Calculated properties

r2SCAN run on tetragonal AgHLi3 (P4/mmm) finished: cell volume V = 66.30 Å³, number of formula units Z = 1, volume per atom = 13.26 Å³
PET-MAD-S 1.6 (machine-learned potential) run on chalcopyrite copper aluminum disulfide finished: cell volume V = 293.8 Å³, number of formula units Z = 4, volume per atom = 18.36 Å³